According to r2SCAN+rVV10, Sr4SnSe5 (I4) has a one-dimensional r.m.s. amplitude of vibration of strontium atoms at 0 K of 0.044 Å, a one-dimensional r.m.s. amplitude of vibration of tin atoms at 0 K of 0.046 Å and a one-dimensional r.m.s. amplitude of vibration of selenium atoms at 0 K of 0.045 Å.

According to r²SCAN, hexagonal Y3MnGaS7 (P63) has a one-dimensional r.m.s. amplitude of vibration of yttrium atoms at 0 K of 0.042 Å, a one-dimensional r.m.s. amplitude of vibration of manganese atoms at 0 K of 0.049 Å, a one-dimensional r.m.s. amplitude of vibration of gallium atoms at 0 K of 0.042 Å and a one-dimensional r.m.s. amplitude of vibration of sulfur atoms at 0 K of 0.051 Å.

At the r2SCAN+rVV10 level, orthorhombic Na3BaSr2Sb3 (Amm2) shows a one-dimensional r.m.s. amplitude of vibration of sodium atoms at 0 K of 0.071 Å, a one-dimensional r.m.s. amplitude of vibration of barium atoms at 0 K of 0.042 Å, a one-dimensional r.m.s. amplitude of vibration of strontium atoms at 0 K of 0.047 Å and a one-dimensional r.m.s. amplitude of vibration of antimony atoms at 0 K of 0.042 Å.

At the r²SCAN level, orthorhombic Zn2NI (Pnma) shows a one-dimensional r.m.s. amplitude of vibration of zinc atoms at 0 K of 0.054 Å, a one-dimensional r.m.s. amplitude of vibration of nitrogen atoms at 0 K of 0.053 Å and a one-dimensional r.m.s. amplitude of vibration of iodine atoms at 0 K of 0.045 Å.

According to r²SCAN, Sr4Zr4O11 (Pm) has a one-dimensional r.m.s. amplitude of vibration of strontium atoms at 0 K of 0.042 Å, a one-dimensional r.m.s. amplitude of vibration of zirconium atoms at 0 K of 0.033 Å and a one-dimensional r.m.s. amplitude of vibration of oxygen atoms at 0 K of 0.062 Å.

According to r2SCAN+rVV10, chalcopyrite-ordered GaSb0.5As0.5 has a one-dimensional r.m.s. amplitude of vibration of gallium atoms at 0 K of 0.044 Å, a one-dimensional r.m.s. amplitude of vibration of antimony atoms at 0 K of 0.038 Å and a one-dimensional r.m.s. amplitude of vibration of arsenic atoms at 0 K of 0.041 Å.

At the r²SCAN level, wurtzite-derived Zn2PN3 shows a one-dimensional r.m.s. amplitude of vibration of zinc atoms at 0 K of 0.040 Å, a one-dimensional r.m.s. amplitude of vibration of phosphorus atoms at 0 K of 0.036 Å and a one-dimensional r.m.s. amplitude of vibration of nitrogen atoms at 0 K of 0.049 Å.

According to r²SCAN, cubic Ca4P6N12S (I-43m) has a one-dimensional r.m.s. amplitude of vibration of calcium atoms at 0 K of 0.050 Å, a one-dimensional r.m.s. amplitude of vibration of phosphorus atoms at 0 K of 0.037 Å, a one-dimensional r.m.s. amplitude of vibration of nitrogen atoms at 0 K of 0.055 Å and a one-dimensional r.m.s. amplitude of vibration of sulfur atoms at 0 K of 0.055 Å.

According to r2SCAN+rVV10, rhombohedral K4MgBr6 (R-3c) has a one-dimensional r.m.s. amplitude of vibration of potassium atoms at 0 K of 0.069 Å, a one-dimensional r.m.s. amplitude of vibration of magnesium atoms at 0 K of 0.062 Å and a one-dimensional r.m.s. amplitude of vibration of bromine atoms at 0 K of 0.054 Å.

According to r²SCAN, monoclinic SrTaF7 (P21/m) has a one-dimensional r.m.s. amplitude of vibration of strontium atoms at 0 K of 0.042 Å, a one-dimensional r.m.s. amplitude of vibration of tantalum atoms at 0 K of 0.030 Å and a one-dimensional r.m.s. amplitude of vibration of fluorine atoms at 0 K of 0.065 Å.

According to r²SCAN, monoclinic Ag2CuF6 (P21/c) has a one-dimensional r.m.s. amplitude of vibration of silver atoms at 0 K of 0.041 Å, a one-dimensional r.m.s. amplitude of vibration of copper atoms at 0 K of 0.042 Å and a one-dimensional r.m.s. amplitude of vibration of fluorine atoms at 0 K of 0.069 Å.

According to r²SCAN, orthorhombic Sr2Pd2Al (Fdd2) has a one-dimensional r.m.s. amplitude of vibration of strontium atoms at 0 K of 0.046 Å, a one-dimensional r.m.s. amplitude of vibration of palladium atoms at 0 K of 0.044 Å and a one-dimensional r.m.s. amplitude of vibration of aluminum atoms at 0 K of 0.057 Å.